Ca₃ZrO₅ [I4/mcm], (100) surface | band alignment in G0W0 (on r²SCAN's bands) (remark: a learned potential puts a cut that couldn't be used 0.19 J/m² lower; the crystal distorts in a learned potential) | surface ionisation energy by G0W0 at the most stable face 3.99 eV | surface electron affinity by G0W0 at the most stable face -0.60 eV